Calculated properties

According to r2SCAN, Ba2TaO3(BO3) (No. 4) has a theoretical energy gap of 3.42 eV.
According to r²SCAN+rVV10, TaO2I (Cm) has a theoretical energy gap of 0.93 eV.
At the HSE06 level, barium metatantalate (No. 38) shows a theoretical energy gap of 3.85 eV. When BaTa2O6 (orthorhombic) is measured, the band gap is 4.1 eV.
According to HSE06@PBE, zinc-blende AlAs (F-43m) (+1.6% uniaxial strain along [001]) has a theoretical energy gap of 2.03 eV. As measured, unstrained AlAs (F-43m) has a band gap of 2.17 eV (300 K, indirect).
At the LDA level, dinickel boride (No. 140) shows a theoretical energy gap of 0.00 eV. As measured, it has a band gap of 0 eV (metallic, no gap).
According to r²SCAN+rVV10, TaHg2In3Se2 (No. 187) has a theoretical energy gap of 0.00 eV.
According to r2SCAN, MgMn2P2 (P-3m1) has a theoretical energy gap of 0.66 eV.
At the HSE06 level, Cs3Sn2O3Br (No. 164) shows a theoretical energy gap of 2.89 eV.
At the GW (G0W0 from r²SCAN) level, BaCdAsH (No. 156) (start: r²SCAN) shows a theoretical energy gap of 1.77 eV.
At the HSE06 level, caesium thorate (No. 193) shows a theoretical energy gap of 3.70 eV.
According to LDA, Ti2HfCN2 (No. 139) has a theoretical energy gap of 0.00 eV.
According to HSE06, SnGeI4F4 (No. 65) has a theoretical energy gap of 0.93 eV.
According to PBEsol, TaW (No. 129) (2/2 SL) has a theoretical energy gap of 0.00 eV.
According to HSE06, Cs2CuSbCl6 (Fm-3m) has a theoretical energy gap of 1.66 eV. Experiment gives Cs2CuSbCl6 (double perovskite, Fm-3m) an optical gap of 1.5 eV (film, 298 K, direct, UV-Vis Tauc plot).
At the PBEsol level, TiTaCu2 (No. 47) (keeping the TiTaAl2 lattice) shows a theoretical energy gap of 0.00 eV.
According to HSE06, antifluorite K2Se (Fm-3m) has a theoretical energy gap of 3.12 eV.